DFT results

Within r²SCAN+rVV10, Na2RaP2 in I4/mmm is found to have an electron mass (in the ab plane) of 0.51 m_e and an electron mass (along c) of 0.49 m_e.